Calculated properties

Mn(HCO3)2 (Pbca) by r2SCAN+U+rVV10 → volume of the conventional unit cell 422.8 Å³, number of atoms in the cell 44, volume per atom 9.610 Å³
SnSi4C5 (R3m) by GFN1-xTB (tight binding) → volume of the conventional unit cell (hexagonal axes) 349.0 Å³, number of atoms in the cell 30
TlBaTaSe4 (P21/m) by DFT-PBE → volume of the conventional unit cell (Z = 2) 487.9 Å³
Ti3SiO8 (C2/m) by DFT-PBE → volume of the conventional unit cell 239.8 Å³, number of formula units Z 2
Y2GeMoO8 (I-4) by DFT-r2SCAN → volume of the conventional unit cell (24 atoms) 286.3 Å³
cubic Laves phase HfV2 by DFT-PBE → volume of the conventional unit cell (24 atoms) 391.9 Å³
Rb4AgPbBi2 (Pma2) by r2SCAN+rVV10 → volume of the conventional unit cell 654.1 Å³, number of atoms in the cell 16
cristobalite-like germanium(IV) selenide (I-42d) by DFT-r2SCAN → volume of the conventional unit cell 336.1 Å³, number of atoms in the cell 12, volume per atom 28.01 Å³
cubic zinc monoselenide by AFQMC → volume of the conventional unit cell 181.4 Å³, number of atoms in the cell 8, volume per atom 22.68 Å³
ZrAu2 (I4/mmm) by optB88-vdW → volume of the conventional unit cell 114.2 Å³, number of formula units Z 2
tetraboron decahydride (P21/c) by r2SCAN+rVV10 → volume of the conventional unit cell 453.0 Å³, number of atoms in the cell 56, volume per atom 8.090 Å³
LiAuI4 (P21/c) by DFT-PBE → volume of the conventional unit cell (Z = 2) 441.4 Å³